Ga2SiSe [I-42d], +0.5% biaxial strain in the (100) plane; DFT (r2SCAN); energy difference ΔE with respect to the unstrained lattice 0.359 meV atom⁻¹; half-trace of the in-plane stress tensor (compression negative) 0.493 GPa
wurtzite InN [P63mc], +3% shear strain between [1-100] and [0001]; vdW-DF3-opt1; energy difference ΔE with respect to the unstrained lattice 2.012 meV atom⁻¹; shear stress component 1.391 GPa
silver copper oxide (AgCu2O4) [Imma], -1% biaxial strain in the (010) plane; PET-OMat-S (machine-learned potential); energy difference ΔE with respect to the unstrained lattice 1.113 meV atom⁻¹; half-trace of the in-plane stress tensor (compression negative) -1.329 GPa
Cd2 S3 Se2 Zn3 [R3m], +2.4% uniaxial strain along [0001], other dimensions held; SevenNet-l3i5 (machine-learned potential); energy difference ΔE with respect to the unstrained lattice 4.340 meV atom⁻¹; longitudinal stress in uniaxial tension (+) or compression (−) 2.395 GPa
orthorhombic MgSiN2 [Pna21], -0.8% biaxial strain in the (001) plane; MS0; energy difference ΔE with respect to the unstrained lattice 2.079 meV atom⁻¹; half-trace of the in-plane stress tensor (compression negative) -3.533 GPa
Pd6NiBi [P4/mmm], -1% uniaxial strain along [001]; PET-OMat-S (machine-learned potential); energy difference ΔE with respect to the unstrained lattice 0.265 meV atom⁻¹; longitudinal stress in uniaxial tension (+) or compression (−) -0.528 GPa
HfTiVTa2C5 [Pm], +1.6% biaxial strain in the (001) plane; MACE-MPA-0 (machine-learned potential); energy difference ΔE with respect to the unstrained lattice 9.871 meV atom⁻¹; half-trace of the in-plane stress tensor (compression negative) 8.922 GPa
scandium indium aluminum nitride (ScIn2AlN4) [R-3m], +2.4% biaxial strain in the (0001) plane; DFT (LDA); energy difference ΔE with respect to the unstrained lattice 17.74 meV atom⁻¹; half-trace of the in-plane stress tensor (compression negative) 10.66 GPa
AlB3P4 [Cm], +0.8% biaxial strain in the (010) plane; DFT (r2SCAN); energy difference ΔE with respect to the unstrained lattice 1.829 meV atom⁻¹; half-trace of the in-plane stress tensor (compression negative) 2.772 GPa
BaCa2P2 [P-3m1], +1.5% uniaxial strain along [11-20]; DFT (PBEsol); energy difference ΔE with respect to the unstrained lattice 1.075 meV atom⁻¹; longitudinal stress in uniaxial tension (+) or compression (−) 0.775 GPa